{"compound": "rhombohedral CdZn4Te5", "space_group": "No. 160", "method": "r2SCAN+SOC", "conventional cell volume (hexagonal axes) [Å³]": 895.9, "number of formula units Z": 3}
{"compound": "cubic ZrCoPtAl", "space_group": "No. 216", "method": "GGA-PBEsol", "conventional cell volume [Å³]": 243.5, "number of formula units Z": 4}
{"compound": "Li4CoZnIn2", "space_group": "R3m", "method": "MACE-MPA-0 (machine-learned potential)", "cell volume (hexagonal axes) [Å³]": 385.4, "number of formula units Z": 3}
{"compound": "trigonal Hg3Mg3SeS5", "space_group": "No. 157", "method": "MACE-MPA-0 (machine-learned potential)", "volume of the conventional unit cell (Z = 1) [Å³]": 309.0}
{"compound": "tetragonal Al2PSb", "space_group": "No. 122", "method": "GGA-PBEsol", "conventional cell volume [Å³]": 389.8, "number of formula units Z": 4, "volume per atom [Å³]": 24.36}
{"compound": "tetragonal V5CrFe4", "space_group": "No. 123", "method": "rVV10", "unit-cell volume [Å³]": 121.1, "number of formula units Z": 1}
{"compound": "cubic Sc2AuCu", "space_group": "No. 225", "method": "r2SCAN meta-GGA", "volume of the conventional unit cell (Z = 4) [Å³]": 291.8, "volume per atom [Å³]": 18.24}
{"compound": "rhombohedral GaAl3O6", "space_group": "No. 148", "method": "CHGNet 0.3.0 (machine-learned potential)", "unit cell volume (hexagonal axes) [Å³]": 289.9, "number of atoms in the cell": 30}
{"compound": "orthorhombic LiSc2In", "space_group": "No. 63", "method": "HSEsol", "unit cell volume [Å³]": 335.6, "number of atoms in the cell": 16, "volume per atom [Å³]": 20.97}
{"compound": "trigonal Rb2Li4UO6", "space_group": "No. 164", "method": "GAM", "volume of the conventional unit cell [Å³]": 192.5, "number of formula units Z": 1, "volume per atom [Å³]": 14.81}
{"compound": "hexagonal Nb3S4", "space_group": "No. 176", "method": "r2SCAN meta-GGA", "volume of the unit cell (14 atoms) [Å³]": 272.0}
{"compound": "RaCoO3", "space_group": "P63/mmc", "method": "r2SCAN+U", "cell volume [Å³]": 140.2, "number of formula units Z": 2, "volume per atom [Å³]": 14.02}